Calculated properties

## Au₄Hg₂Tl in R-3m
r²SCAN results
atomic volume: 22.3 Å³ per atom